Computed values

Compound; Symmetry; System; Functional; Remark; Result
copper cobalt bromide (Cu2CoBr4); I-42m; -; PBEsol+DMFT; -; "largest long-lived d-shell local moment in the paramagnetic state 2.903 μ_B; largest instantaneous d-shell magnetic moment 2.923 μ_B"
ZrPd2In intermetallic; Fm-3m; -; PBEsol+DMFT; -; "largest long-lived d-shell local moment in the paramagnetic state 0.023 μ_B; largest instantaneous d-shell magnetic moment 0.757 μ_B; mass enhancement factor 1.016"
titanium silicide (Ti2Si3); P6_3/mmc; -; PBEsol+DMFT; -; "largest long-lived d-shell local moment in the paramagnetic state 0.121 μ_B; largest instantaneous d-shell magnetic moment 1.611 μ_B; mass enhancement factor 1.141"
Ni; Fm-3m; +1.5% biaxial strain in the (110) plane; PBEsol+DMFT; -; "largest long-lived d-shell local moment in the paramagnetic state 0.321 μ_B; largest instantaneous d-shell magnetic moment 1.041 μ_B; mass enhancement factor 2.280"
TiRuNiZn; Pmmm; -; PBEsol+DMFT; -; "largest long-lived d-shell local moment in the paramagnetic state 0.088 μ_B; largest instantaneous d-shell magnetic moment 1.592 μ_B; mass enhancement factor 1.169"
MoCu intermetallic; P4/mmm; (101) face, 8.7 Å thick film; PBEsol+DMFT; -; "largest long-lived d-shell local moment in the paramagnetic state 0.161 μ_B; largest instantaneous d-shell magnetic moment 1.832 μ_B; mass enhancement factor 1.121"
cubic perovskite BaNbO3; Pm-3m; under biaxial strain of -0.5% in the (111) plane; PBEsol+DMFT; -; "largest long-lived d-shell local moment in the paramagnetic state 0.194 μ_B; largest instantaneous d-shell magnetic moment 1.488 μ_B; mass enhancement factor 1.237"
RePd2Co intermetallic; I4/mmm; lattice fixed to that of MnPd2Co; PBEsol+DMFT; -; "largest long-lived d-shell local moment in the paramagnetic state 0.417 μ_B; largest instantaneous d-shell magnetic moment 1.541 μ_B; mass enhancement factor 1.327"
strontium copper oxide (Sr2Cu3O5); Cmmm; under biaxial strain of -1% in the (010) plane; PBEsol+DMFT; -; "largest long-lived d-shell local moment in the paramagnetic state 0.334 μ_B; largest instantaneous d-shell magnetic moment 0.904 μ_B; mass enhancement factor 3.020"
ReB2-type B2Ru; -; -; PBEsol+DMFT; -; "largest long-lived d-shell local moment in the paramagnetic state 0.105 μ_B; largest instantaneous d-shell magnetic moment 1.528 μ_B; mass enhancement factor 1.111"
Au2Ni2TeO6; C2/m; -; PBEsol+DMFT; not the ground state; "largest long-lived d-shell local moment in the paramagnetic state 1.866 μ_B; largest instantaneous d-shell magnetic moment 1.907 μ_B"
calcium cadmium copper oxide (CaCdCu4O6); Pmm2; -; PBEsol+DMFT; -; "largest long-lived d-shell local moment in the paramagnetic state 0.832 μ_B; largest instantaneous d-shell magnetic moment 0.935 μ_B"
gadolinium copper oxide (Gd3CuO6); P-1; (110) face, 8.8 Å thick film; PBEsol+DMFT; -; "largest long-lived d-shell local moment in the paramagnetic state 0.027 μ_B; largest instantaneous d-shell magnetic moment 0.814 μ_B"
TiVO4; I41md; -; PBEsol+DMFT; -; "largest long-lived d-shell local moment in the paramagnetic state 0.757 μ_B; largest instantaneous d-shell magnetic moment 1.578 μ_B; mass enhancement factor 2.209"